compound, symmetry, case, functional, remark, result
Y₃Au₂Zn, "P4/mmm, No. 123", -, TASK, -, D(E) averaged from about 0.4 eV below to about 0.4 eV above EF 0.506 states/eV per atom
CaScO(AsO₄), "C2/c, No. 15", -, HSE06, -, clamped-ion dielectric permittivity ε(∞) 3.24; optical index n 1.80; birefringence 0.108; sub-bandgap reflectance 0.082; optical polarizability 10.6 Å³ per formula unit
Zr₂Ir₄P₃, "P6̄2m, No. 189", -, r2SCAN, -, average Bader volume of Zr 12.9 Å3; average Bader volume of Ir 17.9 Å3; average Bader volume of P 13.1 Å3
Sc2NiCu, P4/mmm, -, r2SCAN, -, principal component of the electric field gradient at the scandium site 0.34 ×10²¹ V/m²; EFG asymmetry parameter η at the Sc site 0.99; magnitude of CQ(Sc) 1.83 MHz; highest ν_NQR(Sc) 0.352 MHz; principal component of the electric field gradient at the nickel site 0.19 ×10²¹ V/m²; EFG asymmetry parameter η at the Ni site 0.00
MgBeGe2As4, I-4, -, SCAN0, -, theoretical minimum direct band gap 2.218 eV
Nb₅VSb₂, "P4̄m2, No. 115", -, r2SCAN, -, interband part of Im ε(ω) at a photon energy of 3 eV 21; interband part of Im ε(ω) at a photon energy of 5 eV 9.2
ZnSc₆Se₅, "C2/m, No. 12", -, r2SCAN, -, small-sphere absorption in water over the 400–700 nm range 27 μm²/μm³; small-sphere absorption in water over the 700–1350 nm range 9.0 μm²/μm³
SrPdF₆, "R3̄, No. 148", -, r2SCAN, -, formation enthalpy -2.58 eV atom⁻¹
CoGaRhS₄, "P4₁22, No. 91", -, r2SCAN, -, net magnetization 0.098 T; spin polarisation at the Fermi level 100 %
CaY₃Ir₈, "R3m, No. 160", -, r2SCAN, -, cell volume per atom 17.8 Å³/atom
Nb₂Au, "P4/nmm, No. 129", -, r2SCAN, -, colour parameter L* 80; redness (a*) 3; CIELAB yellow-blue coordinate b* 1; chroma C* 3
zavaritskite (BiOF), -, valence-band holes, r2SCAN + spin-orbit coupling, -, Seebeck coefficient S at T = 900 K and doping concentration 1e+18 cm⁻³ 808 uV/K; Seebeck coefficient S at T = 900 K and doping concentration 1e+19 cm⁻³ 610 uV/K; Seebeck coefficient S at T = 900 K and doping concentration 1e+20 cm⁻³ 412 uV/K; Seebeck coefficient S at T = 900 K and doping concentration 1e+21 cm⁻³ 219 uV/K
CsNiUS₃, "Cmcm, No. 63", -, r2SCAN+rVV10, -, average Bader volume of Cs 35.3 Å3; average Bader volume of Ni 13.0 Å3; average Bader volume of U 18.8 Å3; average Bader volume of S 27.8 Å3
Ba2SrO3, Immm, -, r2SCAN, -, theoretical density 5.71 g/cm3; signed distance to the hull of all other phases (positive above) 21 meV atom⁻¹; cohesive energy per atom 5.20 eV atom⁻¹
Na2C2, I41/acd, -, HSE06, -, theoretical energy gap 4.68 eV
"film of VSi₂ on Si(001), with Y segregation", -, -, r2SCAN, -, interfacial energy per unit area (γ_int) 1.28 J m-2
"P2₁/c As₂Se₃(010) deposited on Ama2 Sr₂SnS₄(010), coincidence cell 3", -, -, r2SCAN+rVV10, -, separation work 0.413 J m-2; shortest interatomic distance across the interface 2.90 Å; interface dipole Δ 0.314 eV
PbU₄O₁₂, "C2/m, No. 12", -, r2SCAN+U, -, minimum U–O interatomic distance 1.96 Å; minimum Pb–O interatomic distance 2.67 Å
La₂AlO₄(001) surface, "I4/mmm, No. 139", -, r2SCAN, -, surface energy γ 0.96 J m-2
Cu3HfTe4, P-43m, -, "the bands' velocities (r2SCAN, with PBEsol's spin-orbit correction)", -, "bare plasma frequency from the r2SCAN functional, after any correction for spin-orbit effects 2.17 eV"
Al₄GeO₈, "C2/m, No. 12", mobile electrons, r2SCAN + spin-orbit coupling, -, Seebeck coefficient S at T = 900 K and doping concentration 1e+18 cm⁻³ -531 uV/K; Seebeck coefficient S at T = 900 K and doping concentration 1e+19 cm⁻³ -335 uV/K; Seebeck coefficient S at T = 900 K and doping concentration 1e+20 cm⁻³ -154 uV/K
Tl₂TcBr₂F₄, "C2/m, No. 12", -, r2SCAN+rVV10, -, "conduction-band mass along the layers 5.3 m0; DOS effective mass md* of the conduction band 2.6 m0; effective density of states in the conduction band at 300 K 1.1e+20 cm^-3; energy distance to the next-lowest conduction band with the same spin orientation 0.02 eV; effective mass (holes) 3.9 m0; in-plane hole effective mass m*h,∥ 2.9 m0"
TiTaSn₄, "I4/mcm, No. 140", -, r2SCAN, -, real part of the dielectric constant at a wavelength of 633 nm 1.9; ε″(633 nm) 19
amorphous Al58Hf31Ti11 oxide, -, -, r2SCAN with HSE06's shift, a learned potential made the glass, theoretical Eg (Tauc) 4.28 eV; refractive index at a wavelength of 633 nm 1.911